DFT (r2SCAN) gives MnCu$_5$In$_2$ (P4/mmm) an energy above hull of 54 meV/atom, a cohesive energy of 3.45 eV/atom, a states at Fermi level of 0.25 per eV per atom, an unenhanced Sommerfeld coefficient of 4.64 mJ/(mol K²) and a density of 8.75 g/cm³.

DFT (r2SCAN) gives HfZrCTe (P63mc) an energy above hull of 64 meV/atom, a cohesive energy of 6.48 eV/atom, a states at Fermi level of 0.19 per eV per atom, an unenhanced Sommerfeld coefficient of 1.80 mJ/(mol K²), a density of 9.49 g/cm³ and a formation energy with spin-orbit coupling of -0.993 eV/atom.

DFT (r2SCAN) gives CaPt3Si (I4mm) an energy above hull of 0.0 meV/atom, a cohesive energy of 5.77 eV/atom, a states at Fermi level of 0.21 per eV per atom, an unenhanced Sommerfeld coefficient of 2.50 mJ/(mol K²), a density of 12.21 g/cm³ and a formation energy with spin-orbit coupling of -0.979 eV/atom.

DFT (r2SCAN) predicts that Sc$_5$Ni$_2$Te$_2$ (Pnma) has an energy above hull of 0.0 meV/atom, a cohesive energy of 4.62 eV/atom, a states at Fermi level of 0.66 per eV per atom, an unenhanced Sommerfeld coefficient of 14.04 mJ/(mol K²), a density of 5.26 g/cm³ and a formation energy with spin-orbit coupling of -0.838 eV/atom.

DFT (r2SCAN) predicts that V$_6$IrGa (Pm$\bar{3}$) has an energy above hull of 12 meV/atom, a cohesive energy of 5.16 eV/atom, a states at Fermi level of 0.93 per eV per atom, an unenhanced Sommerfeld coefficient of 17.52 mJ/(mol K²), a density of 8.79 g/cm³ and a formation energy with spin-orbit coupling of -0.414 eV/atom.

DFT (r2SCAN) predicts that Ba$_8$Mn$_3$N$_8$ (C2/m) has an energy above hull of 49 meV/atom, a cohesive energy of 4.14 eV/atom, a states at Fermi level of 0.40 per eV per atom, an unenhanced Sommerfeld coefficient of 17.9 mJ/(mol K²) and a density of 5.33 g/cm³.

DFT (r2SCAN) predicts that Ca$_2$Co$_2$As$_2$N (C2/m) has an energy above hull of 9 meV/atom, a cohesive energy of 4.22 eV/atom, a states at Fermi level of 0.38 per eV per atom, an unenhanced Sommerfeld coefficient of 6.23 mJ/(mol K²) and a density of 5.09 g/cm³.

DFT (r2SCAN) predicts that Ag$_4$Au$_7$Ge (P$\bar{1}$) has an energy above hull of 68 meV/atom, a cohesive energy of 3.27 eV/atom, a states at Fermi level of 0.29 per eV per atom, an unenhanced Sommerfeld coefficient of 8.2 mJ/(mol K²), a density of 14.42 g/cm³ and a formation energy with spin-orbit coupling of 0.007 eV/atom.

DFT (r2SCAN) gives Y$_3$Au$_4$In$_7$ (C2/m) an energy above hull of 37 meV/atom, a cohesive energy of 3.66 eV/atom, a states at Fermi level of 0.32 per eV per atom, an unenhanced Sommerfeld coefficient of 10.4 mJ/(mol K²), a density of 9.65 g/cm³ and a formation energy with spin-orbit coupling of -0.622 eV/atom.

DFT (r2SCAN) gives Sc6CuTe2 (P-62m) an energy above hull of 0.0 meV/atom, a cohesive energy of 4.31 eV/atom, a states at Fermi level of 0.93 per eV per atom, an unenhanced Sommerfeld coefficient of 19.80 mJ/(mol K²), a density of 4.95 g/cm³ and a formation energy with spin-orbit coupling of -0.681 eV/atom.

DFT (r2SCAN) predicts that BaPdPb$_2$Sn (I4mm) has an energy above hull of 0.0 meV/atom, a cohesive energy of 3.61 eV/atom, a states at Fermi level of 0.37 per eV per atom, an unenhanced Sommerfeld coefficient of 4.35 mJ/(mol K²), a density of 8.86 g/cm³ and a formation energy with spin-orbit coupling of -0.600 eV/atom.

r2SCAN+rVV10 predicts that LaMg2Bi3 (Pmc21) has an energy above hull of 99 meV/atom, a cohesive energy of 3.10 eV/atom, a states at Fermi level of 0.11 per eV per atom, an unenhanced Sommerfeld coefficient of 1.56 mJ/(mol K²), a density of 7.50 g/cm³ and a formation energy with spin-orbit coupling of -0.512 eV/atom.

DFT (r2SCAN) gives BaPdPt (Imma) an energy above hull of 0.0 meV/atom, a cohesive energy of 4.71 eV/atom, a states at Fermi level of 0.24 per eV per atom, an unenhanced Sommerfeld coefficient of 1.68 mJ/(mol K²), a density of 11.38 g/cm³ and a formation energy with spin-orbit coupling of -0.744 eV/atom.

r2SCAN+rVV10 gives Ag2PS5 (Cm) an energy above hull of 106 meV/atom, a cohesive energy of 3.26 eV/atom, a states at Fermi level of 0.33 per eV per atom, an unenhanced Sommerfeld coefficient of 6.24 mJ/(mol K²) and a density of 3.85 g/cm³.

DFT (r2SCAN) predicts that SrCa2Ir (Pnma) has an energy above hull of 35 meV/atom, a cohesive energy of 3.53 eV/atom, a states at Fermi level of 0.55 per eV per atom, an unenhanced Sommerfeld coefficient of 5.24 mJ/(mol K²), a density of 4.92 g/cm³ and a formation energy with spin-orbit coupling of -0.235 eV/atom.

DFT (r2SCAN) gives YCu$_2$Sn$_2$ (P2$_1$/m) an energy above hull of 41 meV/atom, a cohesive energy of 4.06 eV/atom, a states at Fermi level of 0.29 per eV per atom, an unenhanced Sommerfeld coefficient of 3.40 mJ/(mol K²), a density of 7.45 g/cm³ and a formation energy with spin-orbit coupling of -0.374 eV/atom.

DFT (r2SCAN) gives Ca$_2$Ni$_2$Sn (Immm) an energy above hull of 103 meV/atom, a cohesive energy of 3.70 eV/atom, a states at Fermi level of 0.64 per eV per atom, an unenhanced Sommerfeld coefficient of 7.55 mJ/(mol K²), a density of 5.09 g/cm³ and a formation energy with spin-orbit coupling of -0.357 eV/atom.

r2SCAN+rVV10 predicts that Ag$_2$CuSiTe$_4$ (I$\bar{4}$) has an energy above hull of 19 meV/atom, a cohesive energy of 3.24 eV/atom, a states at Fermi level of 0.75 per eV per atom, an unenhanced Sommerfeld coefficient of 14.08 mJ/(mol K²), a density of 6.01 g/cm³ and a formation energy with spin-orbit coupling of -0.069 eV/atom.

DFT (r2SCAN) gives NiRh$_2$Pd (P4/mmm) an energy above hull of 75 meV/atom, a cohesive energy of 4.84 eV/atom, a states at Fermi level of 1.15 per eV per atom, an unenhanced Sommerfeld coefficient of 10.84 mJ/(mol K²) and a density of 11.42 g/cm³.

DFT (r2SCAN) predicts that Ti$_2$Co$_2$IrPtZn$_2$ (P$\bar{4}$m2) has an energy above hull of 0.0 meV/atom, a cohesive energy of 4.92 eV/atom, a states at Fermi level of 0.31 per eV per atom, an unenhanced Sommerfeld coefficient of 5.84 mJ/(mol K²), a density of 11.24 g/cm³ and a formation energy with spin-orbit coupling of -0.596 eV/atom.

r2SCAN+rVV10 predicts that BaYb2Sb2 (P-3m1) has an energy above hull of 58 meV/atom, a cohesive energy of 3.65 eV/atom, a states at Fermi level of 0.90 per eV per atom, an unenhanced Sommerfeld coefficient of 10.60 mJ/(mol K²), a density of 6.41 g/cm³ and a formation energy with spin-orbit coupling of -1.173 eV/atom.

DFT (r2SCAN) gives Ca3Pd9GeB2 (P-3m1) an energy above hull of 71 meV/atom, a cohesive energy of 4.58 eV/atom, a states at Fermi level of 0.35 per eV per atom, an unenhanced Sommerfeld coefficient of 12.3 mJ/(mol K²) and a density of 7.63 g/cm³.

r2SCAN+U gives CoO2 (Pbcn) an energy above hull of 140 meV/atom, a states at Fermi level of 0.11 per eV per atom, an unenhanced Sommerfeld coefficient of 0.81 mJ/(mol K²) and a density of 5.98 g/cm³.

DFT (r2SCAN) gives Tb$_3$Mn$_2$C$_6$ (P6$_3$/m) an energy above hull of 13 meV/atom, a states at Fermi level of 0.19 per eV per atom, an unenhanced Sommerfeld coefficient of 5.0 mJ/(mol K²), a density of 7.68 g/cm³ and a net moment without 4f moments of 2.91 μB per formula unit.